{"compound": "α-WO3", "space_group": "P4/ncc", "system": "+2.4% axial strain in the [100] direction", "method": "HSE", "calculated band-gap energy [eV]": 1.64, "expt.": "unstrained WO3 (phase not stated): band gap = 2.6 eV (direct)"}